Simulation summary

Within r²SCAN with HSE06 band edges, crystalline AuNi on an amorphous ZrO2 substrate, with 2 interfacial O atoms per nm² (remark: a learned potential made the glass; doubtful) is found to have a p-type SBH of 2.802 eV.

crystalline HfC on an amorphous HfSiO4 substrate was studied in r²SCAN with HSE06 band edges (remark: a learned potential made the glass; doubtful), where its p-type SBH equals 4.105 eV.

Within r²SCAN+rVV10 with HSE06 band edges, a VN(100) contact to monolayer PbI2 (remark: this method failed a lab check: a barrier's change between two contacts, against spectra) is found to have a p-type SBH of 2.90 eV.

Within r²SCAN with HSE06 band edges, IrY on an amorphous HfSiO4 substrate (remark: a learned potential made the glass; doubtful) is found to have a p-type SBH of 5.06 eV.

Within r²SCAN with HSE06 band edges, MnRe on an amorphous ZrO2 substrate (remark: a learned potential made the glass; doubtful) is found to have a p-type SBH of 3.684 eV.

crystalline Mo3Ir on an amorphous HfO2 substrate, with 4.5 interfacial O atoms per nm² was studied in r²SCAN with HSE06 band edges (remark: a learned potential made the glass; doubtful), where its p-type SBH equals 3.456 eV.

CsPbF3(100) (Pm-3m) with a Pd7Se2(10-1) (P2_1/c) overlayer was studied in r²SCAN+rVV10 with HSE06 band edges (remark: this method failed a lab check: a barrier's change between two metals on one substrate), where its p-type SBH equals 0.68 eV.

Within r²SCAN with HSE06 band edges, W on an amorphous HfSiO4 substrate (remark: a learned potential made the glass; doubtful) is found to have a p-type SBH of 4.489 eV.

Within r²SCAN with HSE06 band edges, crystalline AlTa on an amorphous ZrO2 substrate, with 7 interfacial O atoms per nm² (remark: a learned potential made the glass; doubtful) is found to have a p-type SBH of 4.085 eV.

Within r²SCAN with HSE06 band edges, Cu3Nb on an amorphous SiO2 substrate (remark: a learned potential made the glass; doubtful) is found to have a p-type SBH of 5.07 eV.

Pt3Bi on an amorphous Al2O3 substrate was studied in r²SCAN with HSE06 band edges (remark: a learned potential made the glass; doubtful), where its p-type SBH equals 3.88 eV.

Within r²SCAN with HSE06 band edges, crystalline Ir3Ta on an amorphous HfSiO4 substrate, with 7 interfacial O atoms per nm² (remark: a learned potential made the glass; doubtful) is found to have a p-type SBH of 3.315 eV.